Within r2SCAN, double perovskite CaO$_6$Sr$_2$W (P2$_1$/c) is found to have a distance between the nearest tungsten and oxygen atoms of 1.93 Å, a distance between the nearest calcium and oxygen atoms of 2.29 Å and a distance between the nearest strontium and oxygen atoms of 2.50 Å.
Within r2SCAN, MgZn$_{17}$Zr (R3m) is found to have a minimum Zn–Zn interatomic distance of 2.48 Å, a distance between the nearest magnesium and zinc atoms of 2.90 Å and a distance between the nearest zirconium and zinc atoms of 3.02 Å.
Within r2SCAN, Hf$_3$TiZn$_4$ (P4/mmm) is found to have a distance between the nearest titanium and zinc atoms of 2.72 Å and a distance between the nearest hafnium and zinc atoms of 2.83 Å.
Pr2Ni7P4 (Pmn21) was studied in r2SCAN, where its distance between the nearest nickel and phosphorus atoms equals 2.13 Å and its distance between the nearest praseodymium and phosphorus atoms equals 2.95 Å.